Computed values

Crystal, Space group, Theory, Remark, Result, experiment
Fr₃KCl₄, Cmmm, r2SCAN+rVV10, -, energy above hull 60 meV/atom; density 4.33 g/cm³; formation energy with spin-orbit coupling -2.213 eV/atom, -
NiSi₃P₄, I4̄2m, r2SCAN meta-GGA, -, energy above hull 0.0 meV/atom; cohesive energy 4.32 eV/atom; density 3.20 g/cm³, -
Sr4Ga(CN2)N3, P21/c, r2SCAN meta-GGA, -, energy above hull 0.0 meV/atom; cohesive energy 4.66 eV/atom; density 4.52 g/cm³, "Sr4Ga(CN2)N3 (monoclinic): density 4.532 g/cm³ (150 K, calculated from X-ray cell)"
Li2NdGdF8, I-4, r2SCAN meta-GGA, 4f levels left out, energy above hull 16 meV/atom; density 5.09 g/cm³; net moment without the 4f moments of Nd 7 μB per formula unit, -
Ag₂CuF₄, Cmmm, r2SCAN+U, -, energy above hull 54 meV/atom; density 5.26 g/cm³, -
CuMnRhO₆, P3̄1c, r2SCAN meta-GGA, -, energy above hull 137 meV/atom; cohesive energy 4.32 eV/atom; density 6.01 g/cm³, -
LiLa₅Te₈, I4̄, r2SCAN+rVV10, -, energy above hull 8 meV/atom; cohesive energy 4.86 eV/atom; density 6.39 g/cm³; formation energy with spin-orbit coupling -1.795 eV/atom, -
β-PbO, -, r2SCAN+rVV10, -, energy above hull 0.0 meV/atom; cohesive energy 4.24 eV/atom; density 9.64 g/cm³; formation energy with spin-orbit coupling -1.150 eV/atom, "cohesive energy 3.4134 eV per atom (yellow, 0 K), density 9.71 g/cm³ (orthorhombic), formation enthalpy -217.3 kJ/mol (massicot, 298 K)"
Rb₃Pb₂SnCl₉, P3̄m1, r2SCAN+rVV10, -, energy above hull 87 meV/atom; cohesive energy 3.29 eV/atom; density 3.52 g/cm³; formation energy with spin-orbit coupling -1.650 eV/atom, -
In₂GaF₅, P4/mmm, r2SCAN meta-GGA, -, energy above hull 77 meV/atom; cohesive energy 3.82 eV/atom; density 4.41 g/cm³, -
KUSe₃S, P2₁/m, r2SCAN+rVV10, -, energy above hull 77 meV/atom; cohesive energy 4.21 eV/atom; density 5.58 g/cm³; formation energy with spin-orbit coupling -1.203 eV/atom, -
C16H13N3O3, R3, r2SCAN+rVV10, -, energy above hull 235 meV/atom; cohesive energy 5.20 eV/atom; density 1.45 g/cm³, -
Pb₂SnCl₈, C2/m, r2SCAN+rVV10, -, energy above hull 32 meV/atom; cohesive energy 3.14 eV/atom; density 4.44 g/cm³; formation energy with spin-orbit coupling -1.244 eV/atom, -
Ca4Se3Cl2, C2/m, r2SCAN+rVV10, -, energy above hull 52 meV/atom; cohesive energy 4.62 eV/atom; density 3.13 g/cm³, -
Rb₅AlMo₄O₁₆, P1, r2SCAN meta-GGA, -, energy above hull 48 meV/atom; cohesive energy 5.20 eV/atom; density 3.62 g/cm³, -
K₂OsI₂Cl₄, C2/m, r2SCAN+rVV10, -, energy above hull 45 meV/atom; cohesive energy 3.27 eV/atom; density 4.09 g/cm³; formation energy with spin-orbit coupling -1.205 eV/atom, -
Cs₄CrCl₆, P4/mnc, r2SCAN+U+rVV10, -, energy above hull 61 meV/atom; density 3.43 g/cm³, -
YbF₃, Pnma, r2SCAN meta-GGA, -, energy above hull 0.0 meV/atom; cohesive energy 5.29 eV/atom; density 8.08 g/cm³; formation energy with spin-orbit coupling -4.153 eV/atom, "density 8.2 g/cm³ (293 K), formation enthalpy -1573 kJ/mol, or -4.075 eV/atom (298 K)"
C₃H₅BrCuN₃S, P2₁/c, r2SCAN+rVV10, -, energy above hull 227 meV/atom; cohesive energy 4.25 eV/atom; density 2.51 g/cm³, -
C₁₄H₁₂Cl₂N₂O₂Os, C2/c, r2SCAN+rVV10, -, energy above hull 202 meV/atom; cohesive energy 5.17 eV/atom; density 2.28 g/cm³; formation energy with spin-orbit coupling -0.247 eV/atom, -
C₆H₈CdI₂N₄, C2/c, r2SCAN+rVV10, -, energy above hull 221 meV/atom; cohesive energy 4.32 eV/atom; density 2.95 g/cm³; formation energy with spin-orbit coupling -0.108 eV/atom, -
Ca₃GaP₃, Pnma, r2SCAN meta-GGA, -, energy above hull 0.0 meV/atom; cohesive energy 3.95 eV/atom; density 2.95 g/cm³, -
CaYAgTe₃, Pnma, r2SCAN+rVV10, -, energy above hull 1 meV/atom; cohesive energy 4.24 eV/atom; density 5.80 g/cm³; formation energy with spin-orbit coupling -1.355 eV/atom, -
Gd(OH)Se, P2₁/m, r2SCAN meta-GGA, -, energy above hull 0.0 meV/atom; cohesive energy 5.08 eV/atom; density 6.05 g/cm³, -